crystal, space group, method, result
Ti₄GeSb₇, Pm, DFT-r2SCAN, unit cell volume 254.2 Å³; number of atoms in the cell 12
Cu₄IrHf, F4̄3m, PET-OMat-S (machine-learned potential), unit-cell volume (Z = 4) 321.1 Å³
AgGa2AsSe2, I-4m2, PET-MAD-S 1.6 (machine-learned potential), cell volume V (Z = 2) 291.3 Å³
Pd₂Pt₂GeSi₃, Pm, PET-OMat-S (machine-learned potential), unit cell volume (8 atoms) 125.0 Å³
cubic diamond (C), -, DFT-PBEsol, volume of the conventional unit cell (8 atoms) 44.78 Å³
TeO2, Ima2, DFT-HSE06, unit cell volume 416.5 Å³; number of formula units Z 8
NaCa7Ta32O88, P312, DFT-r2SCAN, unit-cell volume 1650 Å³; number of formula units Z 1; volume per atom 12.89 Å³
CuNi, Pm3̄m, EAM (force field), volume of the unit cell (Z = 1) 24.21 Å³
PdTeSe, P3m1, r²SCAN+rVV10, unit-cell volume (Z = 1) 65.94 Å³
AlW₃, Pm3̄n, DFT-r2SCAN, unit cell volume (Z = 2) 122.9 Å³; volume per atom 15.36 Å³
Mn3Ge, Pm-3m, PET-OMat-S (machine-learned potential), volume of the conventional unit cell (Z = 1) 48.88 Å³
Hf₃SiO₈, Cmmm, DFT-PBEsol, conventional cell volume (24 atoms) 269.5 Å³
Ti₄N₂AsSb, P6̄m2, DFT-HSE06, unit cell volume (8 atoms) 107.3 Å³
orthorhombic PtSi, Pnma, PET-OMat-S (machine-learned potential), volume of the unit cell (8 atoms) 122.5 Å³
LiBiSe2, R-3m, r²SCAN+D4, "unit cell volume (hexagonal axes, Z = 3) 286.9 Å³; volume per atom 23.91 Å³"
VCu₂KS₄, Ama2, DFT-r2SCAN, conventional cell volume (32 atoms) 708.5 Å³